Simulation summary

DFT (r2SCAN) predicts that the Au-Zn compound AuZn2 [Pnma] has a volume-specific absorption cross-section σ_abs/V of a small sphere in H₂O (400–700 nm) of 15 μm²/μm³ and a volume-specific absorption cross-section σ_abs/V of a small sphere in H₂O (700–1350 nm) of 2.5 μm²/μm³.
DFT (r2SCAN) gives ZrTiB4 (zirconium titanium boride) [P6/mmm] a volume-specific absorption cross-section σ_abs/V of a small sphere in H₂O (400–700 nm) of 15 μm²/μm³ and a volume-specific absorption cross-section σ_abs/V of a small sphere in H₂O (700–1350 nm) of 4.4 μm²/μm³.
DFT (r2SCAN) predicts that the Ag-Zn compound AgZn2 [Cmcm] has a volume-specific absorption cross-section σ_abs/V of a small sphere in H₂O (400–700 nm) of 13 μm²/μm³ and a volume-specific absorption cross-section σ_abs/V of a small sphere in H₂O (700–1350 nm) of 2.5 μm²/μm³.
DFT (r2SCAN) predicts that the Mg-Au-Al compound Mg2Au3Al2 [C2/m] has a volume-specific absorption cross-section σ_abs/V of a small sphere in H₂O (400–700 nm) of 14 μm²/μm³ and a volume-specific absorption cross-section σ_abs/V of a small sphere in H₂O (700–1350 nm) of 3.5 μm²/μm³.
DFT (r2SCAN) gives the Ni-Bi compound Ni3Bi2 [Ibam] a volume-specific absorption cross-section σ_abs/V of a small sphere in H₂O (400–700 nm) of 17 μm²/μm³ and a volume-specific absorption cross-section σ_abs/V of a small sphere in H₂O (700–1350 nm) of 6.2 μm²/μm³.
DFT (r2SCAN) predicts that the Sc-Ga-Al compound Sc2GaAl2 [P4/mbm] has a volume-specific absorption cross-section σ_abs/V of a small sphere in H₂O (400–700 nm) of 14 μm²/μm³ and a volume-specific absorption cross-section σ_abs/V of a small sphere in H₂O (700–1350 nm) of 5.0 μm²/μm³.
DFT (r2SCAN) predicts that DyHg3 [P63/mmc] has a volume-specific absorption cross-section σ_abs/V of a small sphere in H₂O (400–700 nm) of 20 μm²/μm³ and a volume-specific absorption cross-section σ_abs/V of a small sphere in H₂O (700–1350 nm) of 3.2 μm²/μm³.
DFT (r2SCAN) gives the Zr-Fe-Ag compound Zr5Fe4Ag [P4/mmm] a volume-specific absorption cross-section σ_abs/V of a small sphere in H₂O (400–700 nm) of 13 μm²/μm³ and a volume-specific absorption cross-section σ_abs/V of a small sphere in H₂O (700–1350 nm) of 5.1 μm²/μm³.
DFT (r2SCAN) predicts that Hf2CS MAX phase [P63/mmc] has a volume-specific absorption cross-section σ_abs/V of a small sphere in H₂O (400–700 nm) of 22 μm²/μm³ and a volume-specific absorption cross-section σ_abs/V of a small sphere in H₂O (700–1350 nm) of 5.3 μm²/μm³.
DFT (r2SCAN) gives RhPtAs (rhodium platinum arsenide) [F-43m] a volume-specific absorption cross-section σ_abs/V of a small sphere in H₂O (400–700 nm) of 16 μm²/μm³ and a volume-specific absorption cross-section σ_abs/V of a small sphere in H₂O (700–1350 nm) of 5.0 μm²/μm³.
DFT (r2SCAN) predicts that the Ba-Cu-Zn compound BaCuZn4 [C2/m] has a volume-specific absorption cross-section σ_abs/V of a small sphere in H₂O (400–700 nm) of 16 μm²/μm³ and a volume-specific absorption cross-section σ_abs/V of a small sphere in H₂O (700–1350 nm) of 4.5 μm²/μm³.
DFT (r2SCAN) gives the Ba-Mg-Ag-Sn compound Ba2Mg4AgSn3 [P-4m2] a volume-specific absorption cross-section σ_abs/V of a small sphere in H₂O (400–700 nm) of 13 μm²/μm³ and a volume-specific absorption cross-section σ_abs/V of a small sphere in H₂O (700–1350 nm) of 6.1 μm²/μm³.